Calculated properties

Formula & Symmetry & Theory & Result \\
\hline
trigonal AlCaSiH & P3m1, #156 & HSE06 + SOC & intrinsic S at 600 K -249 uV/K; intrinsic S at 900 K -202 uV/K \\
HgCdSe2 & Pmn21 & HSE06 + SOC & intrinsic Seebeck coefficient along the c axis at 300 K -852 uV/K; intrinsic Seebeck coefficient along the c axis at 600 K -418 uV/K; intrinsic Seebeck coefficient along the c axis at 900 K -278 uV/K \\
monoclinic Cu₃TlSe₂ & C2/m, #12 & HSE06 + SOC & intrinsic S at T = 300 K along the principal axis with the smallest σ -552 uV/K; intrinsic S at T = 600 K along the principal axis with the smallest σ -471 uV/K; intrinsic S at T = 900 K along the principal axis with the smallest σ -404 uV/K \\
monoclinic Y₄N₂Te₂Se & C2/m, #12 & HSE06 + SOC & intrinsic Seebeck coefficient along the direction of highest electrical conductivity at 600 K 219 uV/K; intrinsic Seebeck coefficient along the direction of highest electrical conductivity at 900 K 127 uV/K; undoped Seebeck coefficient along the second-best conducting direction at 600 K 530 uV/K; undoped Seebeck coefficient along the second-best conducting direction at 900 K 462 uV/K; intrinsic S at T = 600 K along the principal axis with the smallest σ 596 uV/K; intrinsic S at T = 900 K along the principal axis with the smallest σ 534 uV/K \\
TaRhSi & Pnma & HSE06 + SOC & intrinsic S at 300 K 9 uV/K; intrinsic S at 600 K 7 uV/K; intrinsic S at 900 K 2 uV/K \\
orthorhombic CaSr₂As₂ & Ibam, #72 & HSE06 + SOC & intrinsic S at 900 K -431 uV/K \\
orthorhombic CoTaSi & Pnma, #62 & HSE06 + SOC & intrinsic Seebeck coefficient along the c axis at 300 K 10 uV/K; intrinsic Seebeck coefficient along the c axis at 600 K 10 uV/K; intrinsic Seebeck coefficient along the c axis at 900 K 8 uV/K \\
orthorhombic Cu₂O & Imma, #74 & HSE06 + SOC & intrinsic S at 600 K -568 uV/K; intrinsic S at 900 K -377 uV/K \\